First-principles data

Task: estimate the DFT (r2SCAN) result for ThPdAl (P6̄2m).
Answer: electron occupation of the 6d subshell per thorium atom 2.8, band center ε_6d − E_F of occupied Th states -2.55 eV, electron occupation of the 5f subshell per thorium atom 0.5, band center ε_5f − E_F of occupied Th states -1.93 eV, electron occupation of the 4d subshell per palladium atom 9.1 and band center ε_4d − E_F of occupied Pd states -4.03 eV

Task: estimate the DFT (PBEsol) result for RaSb2O6 (P-31m).
Answer: cell volume per atom 16.3 Å³/atom

Q: What does r²SCAN+U give for K₂Li₃FeO₄ (P2₁/c)?
A: The shear modulus is 37.2 GPa, the Young's modulus of elasticity is 93.2 GPa, the Poisson ratio is 0.25, the crystal density is 2.93 g cm⁻³, the inverse volume compressibility is 62.4 GPa and the elastic anisotropy index Aᵁ is 0.20.

Q: What does DFT (r2SCAN) give for BaAg2AlF8 (P-1)?
A: The spontaneous magnetization is 0.072 T.

Q: What does r²SCAN+U+rVV10 give for Zn2In2Se5 (P3m1)?
A: The cell volume per atom is 25.1 Å³/atom.

Q: What does DFT (r2SCAN) give for SmMg₂Cu₉ (P6₃/mmc)?
A: The CIE 1976 lightness is 85, the a* is 6, the CIE 1976 b* coordinate is 6 and the metric chroma C*_ab is 9.

Q: What does GFN1-xTB (tight binding) give for 3R graphite (carbon) ([11̄00]–[112̄0] shear strain: +2.25%)?
A: The energy difference ΔE with respect to the unstrained lattice is 5.624 meV per atom and the σ_shear is 9.379 GPa.

Q: What does DFT (r2SCAN) give for Sr₃AgSn₂ (Pnma)?
A: The main component V_zz of the EFG tensor at Ag is 16.4 ×10²¹ V/m² and the η_Q(Ag) is 0.12.

Task: estimate the DFT (r2SCAN) result for nickel ditelluride (Pnnm).
Answer: lowest zone-center optical phonon frequency (negative if imaginary) 65.29 cm-1

Task: estimate the DFT (r2SCAN) result for Sc₄AuC₂Bi (P6̄m2).
Answer: C11 189 GPa, C12 68.8 GPa, C13 65.4 GPa, C33 155 GPa and C44 46.7 GPa

Q: What does DFT (r2SCAN) give for AgCu₂F₈ (I222)?
A: The electron occupation of the 4d subshell per silver atom is 9.3, the occupied Ag 4d band centre relative to the VBM is -1.84 eV, the electron occupation of the 3d subshell per copper atom is 8.8, the occupied Cu 3d band centre relative to the VBM is -2.38 eV, the electron occupation of the 2p subshell per fluorine atom is 5.6 and the occupied F 2p band centre relative to the VBM is -2.65 eV.

Task: estimate the r²SCAN+rVV10 result for C7H6NNaO3S2 (P212121).
Answer: O–H nearest-neighbor distance 0.97 angstrom, C–H nearest-neighbor distance 1.08 angstrom, C–N nearest-neighbor distance 1.34 angstrom, closest C–C contact distance 1.38 angstrom, O–S nearest-neighbor distance 1.45 angstrom and C–S nearest-neighbor distance 1.68 angstrom

Task: estimate the hybrid DFT (HSE06) result for In₃AlO₆ (P6̄m2) (ε_[112̄0] = +0.8%, uniaxial).
Answer: cell parameter a 3.408 angstrom, c-axis lattice parameter 12.07 angstrom, crystal density 6.355 g cm⁻³, mean nearest-neighbour distance 2.018 angstrom, shortest Al–X distance (X in the first shell) 1.832 angstrom and maximum first-shell Al–neighbour separation r_max 1.979 angstrom

Q: What does DFT (r2SCAN) give for Pb₂TcF₈ (C2/m)?
A: The energy above hull (E_hull) is 0.0 meV per atom, the cohesive energy of the solid is 4.27 eV/atom, the crystal density is 6.12 g cm⁻³ and the SOC-corrected formation energy is -2.477 eV/atom.

Q: What does GFN1-xTB (tight binding) give for Ti₃VMoC₅ (Cm)?
A: The cell volume per atom is 9.4 Å³/atom.

Q: What does DFT (r2SCAN) give for Sc₈CoAl₂ (Immm)?
A: The unsigned quadrupole coupling constant (QCC) of Al is 2.83 MHz and the highest pure quadrupole resonance frequency of aluminum is 0.827 MHz.